Within r2SCAN, intermetallic TiNb5Rh6 (Immm) is found to have a position of the reflectivity dip of 470 nm and a minimum reflectance of the dip of 53 %.
Within r2SCAN, HfTaMo2 (P4/mmm) is found to have a position of the reflectivity dip of 460 nm and a minimum reflectance of the dip of 44 %.
intermetallic Y3Au2Al3 (P-62m) was studied in r2SCAN, where its position of the reflectivity dip equals 410 nm and its minimum reflectance of the dip equals 45 %.
Within r2SCAN, intermetallic BaAgIn3 (Cmcm) is found to have a position of the reflectivity dip of 550 nm and a minimum reflectance of the dip of 52 %.
Within r2SCAN, intermetallic WPd2Pt3 (Cmmm) is found to have a position of the reflectivity dip of 740 nm and a minimum reflectance of the dip of 62 %.
Within r2SCAN, Cu2PSe4 (I-42m) is found to have a position of the reflectivity dip of 520 nm and a minimum reflectance of the dip of 20 %.
Within r2SCAN+rVV10, beta-Bi2Pd is found to have a position of the reflectivity dip of 580 nm and a minimum reflectance of the dip of 59 %.
intermetallic ScZrCr4 (I-4m2) was studied in r2SCAN, where its position of the reflectivity dip equals 420 nm and its minimum reflectance of the dip equals 48 %.
Within r2SCAN, the lead tantalum sulfide PbTaS2 (P63/mmc) is found to have a position of the reflectivity dip of 650 nm and a minimum reflectance of the dip of 35 %.
Within r2SCAN, the titanium zinc gallium nitride Ti4ZnGaN2 (P-6m2) is found to have a position of the reflectivity dip of 580 nm and a minimum reflectance of the dip of 47 %.
intermetallic SrCaAu2Zn2 (P-3m1) was studied in r2SCAN, where its position of the reflectivity dip equals 580 nm and its minimum reflectance of the dip equals 57 %.
intermetallic CaNi2Zn5 (Immm) was studied in r2SCAN, where its position of the reflectivity dip equals 500 nm and its minimum reflectance of the dip equals 57 %.